Calculated properties

Compound	Symmetry	Case	Functional	Remark	Energy of formation [eV]
GaAl5P6	R3	neutral Al vacancy (site 2 of 3), 48-atom cell, from the pure elements	HSE06	-	5.65
Sc5CSe4	No. 87	neutral Sc self-interstitial (Sc_i), 30 atoms per supercell, pure elements as reference	HSE06	doubtful: it includes the strain energy of another functional's geometry	3.92
Sc3PdGa5	No. 157	neutral vacancy on the Sc sublattice (VSc), 27 atoms per supercell, pure elements as reference	r²SCAN+D3(BJ)-ATM	-	3.43
BaPtSi3	No. 107	neutral Pt antisite on the Si site (PtSi) (5-fold site), 25 atoms per supercell, pure elements as reference	PBEsol	-	-0.74